[r²SCAN+rVV10] Cl₄HPu [P1̄]: formation enthalpy = -1.83 eV per atom
[HSE06] barium lanthanum oxide Ba₃La₄O₉ [R3], carriers: electrons: smallest principal electron effective mass (HSE06) = 0.53 m_0, HSE06 conduction-band effective mass in the heavy-mass direction = 0.63 m_0, assured HSE06 electron DOS effective mass = 0.57 m_0, HSE06 Fermi surface complexity factor for electrons = 0.9, assured HSE06 conduction-band complexity factor = 0.9, smallest HSE06-calculated vertical energy difference between the electron band and the next band near the CB edge = 1.06 eV